a photovoltaic cell's simulation (drift-diffusion, with HSE06's gap and AMSET on r2SCAN's bands) run on Au1 In1 Se2 [I-42m, tetragonal] finished: ηPV (520 nm laser illumination) = 0.00 %